We ran r²SCAN on Ba2AuZn [Amm2] and found that its average Bader volume of Ba is 33.6 Å3, its average Bader volume of Au is 39.5 Å3 and its average Bader volume of Zn is 31.6 Å3.
When Rh3Ga [Fm-3m] is calculated with GGA-PBEsol, the atomic volume is 13.8 Å^3/atom.
We ran r2SCAN+U on K2Fe(SO4)2·2H2O [P-1] and found that its magnetic moment per atom is 0.00 μ_B/atom.
When stannite Cu2ZnSiTe4 [I-42m] is calculated with r²SCAN, the electron-phonon contribution to the band gap temperature coefficient at 300 K (fixed lattice) is -0.13 meV/K, the band gap ZPR at fixed lattice parameters is -21 meV and the vibrational correction to the static bandgap at 300 K without lattice expansion is -50 meV.
We ran r²SCAN on Pt5Cu2Sn [Pbam] and found that its DOS at the Fermi level (SOC included) is 0.58 per eV per atom.
When amorphous (HfO2)0.614(SrO)0.328(Ta2O5)0.058 is calculated with r2SCAN+rVV10 (remark: a learned potential made the glass), the vibrational specific heat (harmonic, T = 500 K) is 0.346 kJ/(kg K) and the vibrational specific heat (harmonic, T = 600 K) is 0.357 kJ/(kg K).
When NiAg4 [Immm] is calculated with optB86b-vdW (remark: doubtful: it includes the strain energy of another functional's geometry), the ΔH_f is 0.13 eV/atom.
We ran r²SCAN on Pr2CrO6 [C2/c] and found that its atomic volume is 13.8 Å^3/atom.
Experiment gives unstrained Cu2HgGeS4 (stannite, I-42m) a = 5.49, c = 10.55 Å (300 K) and a density of 5.53 g/cm³ (300 K, X-ray). We ran r²SCAN on stannite-type Cu2HgGeS4 (biaxially strained by -0.5% in the (110) plane) and found that its lattice parameter a is 5.504 Å, its cell length c is 10.44 Å, its density ρ is 5.548 g/cm^3, its mean NN distance is 2.300 Å, its shortest Hg–neighbor distance in the first coordination shell is 2.562 Å and its maximum first-shell bond length around mercury is 2.565 Å.
We ran PET-OMAD-S (machine-learned potential) on InGa3Sb2As2 [P3m1] and found that its compression modulus is 50 GPa.
We ran r2SCAN+U on CaCu3TiTc3O12 [R-3] and found that its calculated E_g (direct) is 0.12 eV.
When Pd3Pt2Au4 [C2/m] is calculated with r²SCAN, the DOS at the Fermi level (SOC included) is 0.70 per eV per atom.
When SrCa3Zn2 [P4mm] is calculated with BLYP, the lowest optical phonon frequency at Γ (imaginary shown as negative) is 53.91 1/cm.
We ran AM05 on Ti2TaV3C4 [P-3m1] (at p = 8 GPa) and found that its electronic DOS in a window of about ±0.2 eV centered on the Fermi energy is 0.580 states/eV per atom, its DOS spin polarization near E_F is 6.39 % and its maximum local spin moment is 0.562 μ_B.
We ran r²SCAN on CaMgGa [Pnma] and found that its NN Mg–Ga separation is 2.80 Å and its NN Ca–Ga separation is 3.23 Å.
When Ca2NiTeO6 [P2_1/c] is calculated with r2SCAN+U, the ΔE to next VB (same spin) is 0.00 eV.
We ran r2SCAN+U+rVV10 on Na2Co2(C2O4)3·2H2O [P21/c] and found that its EFG V_zz (Na) is -0.99 ×10²¹ V/m², its η_Q(Na) is 0.16, its magnitude of C_Q(Na) is 2.50 MHz, its highest-frequency Na NQR line is 1.26 MHz, its EFG V_zz (Co) is 10.5 ×10²¹ V/m² and its η_Q(Co) is 0.15.
When electrons in the conduction band of chalcopyrite MgSnSb2 is calculated with r2SCAN with spin–orbit coupling (remark: The undoped crystal's own electrons and holes change the coefficient by 10 μV/K or more up to 10¹⁸ per cm³ at 900 K, and the second set's often at heavier doping and lower temperature too. Those values hang on the gap, and on giving electrons and holes the same relaxation time. r2SCAN usually makes a gap too narrow. HSE06 gives these bands a gap of 0.85 eV), the thermoelectric power at 900 K and a carrier density of 1e+18 cm⁻³ is -361 μV K⁻¹, the thermoelectric power at 900 K and a carrier density of 1e+19 cm⁻³ is -427 μV K⁻¹, the thermoelectric power at 900 K and a carrier density of 1e+20 cm⁻³ is -257 μV K⁻¹ and the thermoelectric power at 900 K and a carrier density of 1e+21 cm⁻³ is -111 μV K⁻¹.
When K3Bi2ScTe6 [C2/m] is calculated with r2SCAN+rVV10, the magnitude of C_Q(Sc) is 1.81 MHz and the highest-frequency Sc NQR line is 0.377 MHz.
When a (100) slab of SrSn(PO4)2 [C2/c] (terminated by a half layer of Sr over O, from the bulk band edges) is calculated with HSE06, the surface electron affinity (EA) is -0.07 eV.
We ran r²SCAN on MgAgZn4 [F-43m] and found that its stiffness matrix element C11 is 134 GPa, its stiffness matrix element C12 is 65.6 GPa and its stiffness matrix element C44 is 55.5 GPa.
We ran r²SCAN on PdGe2Si21O48 [C2] (remark: the magnetic order is undecided) and found that its magnetic moment per atom is 0.03 μ_B/atom.
When AlSiCN [P3m1] is calculated with GGA-PBEsol, the atomic volume is 10.4 Å^3/atom.
We ran r2SCAN+U+rVV10 on Mn(NH3)2Br2 [C2/m] and found that its electron density-of-states effective mass is 0.36 m_0, its effective conduction band density of states (300 K) is 5.4e+18 cm^-3, its E(next same-spin CB) − E(lowest CB) is 0.33 eV, its effective mass of a hole (m*_h) is 3.9 m_0, its m_dh* is 8.6 m_0 and its effective density of states in the valence band at 300 K is 6.3e+20 cm^-3.